crystal & symmetry & method & computed band-gap energy [eV] & lab value \\
\hline
AcCsSe$_2$ & No. 194 & PBEsol & 2.3 & - \\
B1 KCl & - & HSE06 & 6.5 & band gap = 8.4 eV (direct) \\